## PuAgLiO4 (Imma, #74)
r²SCAN results
energy above the convex hull: 34 meV/atom
cohesive energy per atom: 4.77 eV atom⁻¹
D_calc: 7.40 g/cc
ΔE_f with SOC: -2.109 eV atom⁻¹

## Si7Ge9 (P3m1, #156), +2.4% [0001] uniaxial strain
r²SCAN+SOC results
volume: 21.9 Å³/atom

## Rh2O3(II)-type Al2O3, fluorine-for-oxygen substitution (FO), Wyckoff position 4c at (0, 0.95, 0.25)
r²SCAN with HSE06 band edges results
remark: further charges may be stable
no. of unpaired electrons for defect charge +1: 0.00
no. of unpaired electrons for defect charge 0: 1

## Nb14TiZr (Cmmm, #65)
r²SCAN results
intraband plasma frequency: 5.92 eV
Fermi-surface rms average of v_F: 4.08 ×10⁵ m/s
resistivity–mean free path product (ρλ): 6.36 ×10⁻¹⁶ Ω m²
lowest plasma frequency ω_p: 5.16 eV
maximum plasma energy ħω_p: 6.95 eV
resistivity × MFP along the best axis: 4.62 ×10⁻¹⁶ Ω m²

## SnGa6In5 (C2/m, #12)
r²SCAN results
Ga 4p electron count per atom (filled states): 1.8
gallium 4p band centre (filled states only, Fermi level at zero): -3.71 eV
Sn 5s electron count per atom (filled states): 1.5
tin 5s band centre (filled states only, Fermi level at zero): -6.49 eV
Sn 5p electron count per atom (filled states): 2.2
tin 5p band centre (filled states only, Fermi level at zero): -3.54 eV

## AlRhF6 (R-3), +3% uniaxial strain along [1-100]
r²SCAN results
lowest optical phonon frequency at Γ (imaginary shown as negative): 158.2 cm^-1
average ε_∞: 2.663
isotropically averaged refractive index n(λ → ∞): 1.632

## FePO4F (C2/c, #15), 300 K
r²SCAN+U results
lattice thermal conductivity along the a axis: 5.3 W m⁻¹ K⁻¹
lattice contribution to the b-axis thermal conductivity: 1.9 W m⁻¹ K⁻¹
LTC along the c-axis: 4.7 W m⁻¹ K⁻¹

## U2CeRb2S6 (C2/m, #12)
r²SCAN+rVV10 results
Rb 4p electron count per atom (filled states): 6.0
rubidium 4p band centre (filled states only, Fermi level at zero): -12.03 eV
Ce 5d electron count per atom (filled states): 1.7
Ce 4f electron count per atom (filled states): 1.2
cerium 4f band centre (filled states only, Fermi level at zero): -0.46 eV
U 6d electron count per atom (filled states): 2.1

## Ni7RhCu7Zn13Ge4 (P4mm)
r²SCAN+rVV10 results
E_form: -0.16 eV atom⁻¹

## InFe (Cmmm, #65)
PBEsol+DMFT results
largest persistent d-electron local moment in the paramagnet: 2.007 μ_B
largest equal-time local magnetic moment of any d shell: 2.433 μ_B

## GaYO3 (C2/c, #15), electron transport
r²SCAN + spin-orbit coupling results
S at carrier concentration 1e+18 cm⁻³ and T = 900 K: -529 uV/K
S at carrier concentration 1e+19 cm⁻³ and T = 900 K: -332 uV/K
S at carrier concentration 1e+20 cm⁻³ and T = 900 K: -152 uV/K

## zinc-blende GaSb (F-43m)
HSE results
calculated VBM–CBM gap: 0.75 eV
experiment: band gap = 0.72 eV (sphalerite, at Γ)